DFT results

| crystal | space group | theory | remark | result |
|---|---|---|---|---|
| graphite (C) | P63/mmc | r2SCANh | - | unit cell volume 36.88 Å³; number of atoms in the cell 4; volume per atom 9.220 Å³ |
| melilite-type CoSr$_2$Ge$_2$O$_7$ | - | PBE+U | - | unit cell volume (Z = 2) 368.6 Å³ |
| C11H13N5O6 | P-1 | r2SCAN+rVV10 | - | unit cell volume (70 atoms) 656.6 Å³ |
| stillwellite-type calcium borophosphate | - | r2SCAN | - | unit cell volume 255.4 Å³; number of formula units Z 3 |
| RhMnTiGe | F$\bar{4}$3m | BEEF-vdW | - | unit cell volume (Z = 4) 215.5 Å³ |
| Mg3BeN2O | P4/mmm | PBEsol | - | unit cell volume (7 atoms) 71.70 Å³ |
| Ga2SeS | P1 | rVV10 | doubtful: it relaxed to a cell whose proportions differ from the given one's by over 8% | unit cell volume (12 atoms) 289.9 Å³ |
| tellurium dioxide | P4$_2$/mbc | r2SCAN+D3(BJ) | - | unit cell volume 384.6 Å³; number of atoms in the cell 24 |